According to r2SCAN+rVV10, the 119Sn Mössbauer spectrum of CsAcSnS₃ (P2₁/m) has an isomer shift against CaSnO3 or SnO2 (Sn) of 2.86 mm/s, a quadrupole splitting (Sn) of 1.20 mm/s, a field gradient Vzz (Sn) of -14.4 ×10²¹ V/m² and a field gradient's asymmetry (Sn) of 0.04.
According to DFT (r2SCAN), GdTbZn2As2O2 (P4mm) has an electron density of states mass of 0.48 m_e, an effective density of conduction states at 300 K of 8.2e+18 per cm³, a distance to the next conduction band of its spin of 0.04 eV, a hole mass of 0.41 m_e, a hole density of states mass of 2.5 m_e and an effective density of valence states at 300 K of 9.7e+19 per cm³.
According to DFT (PBEsol), Sr substituting for Ba in BaN6 (P21/m) (1 in 4) has a substitution energy of 0.17 eV.
At the r2SCAN+SOC level, lead on the gallium site (Pb_Ga) in V₂GaC MAX phase (1 in 8) (remark: doubtful: it includes the strain energy of another functional's geometry) shows a substitution energy of 1.70 eV.
According to r2SCAN+rVV10, PbBi4Te7 (P-3m1) has a shear modulus of 19 GPa and a Young's modulus of 48 GPa.
At the vdW-DF-C09 level, Hf₄CoNi₃Si₄ (Pmm2) shows a density of states within about 0.4 eV of the Fermi level of 0.517 states/eV per atom.
At the r2SCAN+DMFT at 600 K with a fixed double counting level, LiVTe2 (C2/m) (double counting: fixed, bands: r2scan, kelvin: 600) shows a magnetic ions' share of the states at the poorer edge of the gap by DMFT, taken as 0 if there is no gap or a wide band sets it of 0.00 %.
At the r2SCAN+U level, LiPbMnO4 (Imma) shows an energy above hull of 125 meV/atom, a density of 6.35 g/cm³ and a formation energy with spin-orbit coupling of -1.617 eV/atom.
According to DFT (r2SCAN), V₃WSi₂ (Fmm2) has a density of 8.081 g/cm³, a mean distance to the nearest neighbour of 2.463 Å, a lattice constant a of 4.843 Å, a lattice constant b of 8.178 Å, a lattice constant c of 8.152 Å and a mean distance from the V site to its 15 nearest neighbours of 2.844 Å.
According to PET-OMAD-S (machine-learned potential), Cu3In2Bi (Amm2) has a formation energy of 0.15 eV per atom.
At the DFT (r2SCAN) level, TiNi₃ (Pmmn) (at 5 GPa) shows a longest distance from Ti to its first shell of neighbours of 2.565 Å and a change in volume of -2.269 %.
According to hybrid DFT (HSE06), ordered BeSe₀.₅Te₀.₅ (110) (I4̄2d) (7.6 Å film) has a calculated band gap of 2.93 eV.